Simulation summary

- Fr$_{2}$TeI$_{4}$Br$_{2}$ [I4/mmm]: r2SCAN+rVV10 volume 42.5 Å³/atom